DFT results

Calculations on trigonal CrRbTe2 (space group P-3m1, no. 164) with r2SCAN+rVV10 yield a calculated direct gap E_g^dir of 1.25 eV and a bandgap calculated with spin–orbit coupling (SOC) of 0.36 eV.